Within r²SCAN, Ti$_3$Sc$_2$Ca$_3$O$_{12}$ (R3, rhombohedral) is found to have a net magnetic moment of 0.00 μB/formula unit.
AlGaCu$_2$Se$_2$S$_2$ (C2, monoclinic) was studied in r²SCAN, where its net magnetic moment equals 0.00 μB/formula unit.
Within GGA-PBEsol, NiCo$_4$ (Immm, orthorhombic) is found to have a net magnetic moment of 7.12 μB/formula unit.
SrEuIr4Ge4 (Cmmm) was studied in LDA+U (remark: another spin order may be lower), where its net magnetic moment equals 7.04 μB/formula unit.
CuLiSb (F-43m, cubic) was studied in r²SCAN, where its net magnetic moment equals 0.00 μB/formula unit.
Within r²SCAN, Au$_{14}$Pd$_2$Ta$_3$Ti$_9$C$_8$ (P-3m1, trigonal) is found to have a net magnetic moment of 0.00 μB/formula unit.
Within r²SCAN, Cd$_2$Mg$_3$CaP$_4$ (P-3m1, trigonal) is found to have a net magnetic moment of 0.00 μB/formula unit.
Within r²SCAN+rVV10, MnBaS$_2$ (P4/nmm, tetragonal) is found to have a net magnetic moment of 0.00 μB/formula unit.
Ac2NiPdO6 (R-3) was studied in r²SCAN+rVV10, where its net magnetic moment equals 0.00 μB/formula unit.
Ca$_7$Ge$_2$S$_6$ (R-3m, rhombohedral) was studied in r²SCAN, where its net magnetic moment equals 0.00 μB/formula unit.
GaN$_5$O$_{14}$ (C2, monoclinic) was studied in r²SCAN+rVV10, where its net magnetic moment equals 0.00 μB/formula unit.
RbAuC4 (P6/mmm) was studied in GGA-PBE, where its net magnetic moment equals 0.00 μB/formula unit.
SnCo$_4$Fe (C2/m, monoclinic) was studied in GGA-PBEsol (remark: another spin order may be lower), where its net magnetic moment equals 7.49 μB/formula unit.
Within GGA-PBEsol, Ti$_2$NbO$_6$ (P-31m, trigonal) is found to have a net magnetic moment of 0.36 μB/formula unit.
Within r²SCAN, Ag$_5$Os$_4$Re$_5$Hf$_{12}$ (P4/mmm, tetragonal) is found to have a net magnetic moment of 0.00 μB/formula unit.
IrTaSi (Pnma, orthorhombic) was studied in r²SCAN, where its net magnetic moment equals 0.00 μB/formula unit.